At the DFT-PBEsol level, LiO4Ti2 spinel shows a unit cell volume of 583.9 Å³ and a number of atoms in the cell of 56.
According to DFT-PBEsol, MoAs2 (C2/m) has a unit cell volume (Z = 4) of 198.7 Å³ and a volume per atom of 16.55 Å³.
According to DFT-r2SCAN, SrPt2B (P6222) has a unit-cell volume (Z = 3) of 209.0 Å³.
At the DFT-r2SCAN level, In9Rh4Tm11 (Cmmm) shows a unit cell volume (Z = 2) of 1112 Å³ and a volume per atom of 23.17 Å³.
According to DFT-PBEsol, CN4Nb4W (P3m1) has a unit cell volume (10 atoms) of 105.8 Å³.
According to DFT-PBEsol, BRh6Ti2 (Fm-3m) has a unit cell volume of 473.8 Å³ and a number of atoms in the cell of 36.
According to DFT-r2SCAN, AgCu2TaTe4 (P-42m) has a unit cell volume of 228.8 Å³, a number of atoms in the cell of 8 and a volume per atom of 28.60 Å³.
According to DFT-r2SCAN, Al2As4In3P (Imm2) has a unit cell volume of 510.5 Å³ and a number of atoms in the cell of 20.
At the DFT-r2SCAN level, KSi2As3 (C2/c) shows a conventional cell volume of 2439 Å³, a number of atoms in the cell of 96 and a volume per atom of 25.41 Å³.
According to AM05, rock salt NSc has a unit cell volume (Z = 4) of 89.04 Å³.
According to DFT-PBE, lonsdaleite Ge has a unit-cell volume of 98.31 Å³ and a number of atoms in the cell of 4.
At the rSCAN level, LiNbRhGa (F-43m) shows a unit cell volume of 227.3 Å³ and a number of atoms in the cell of 16.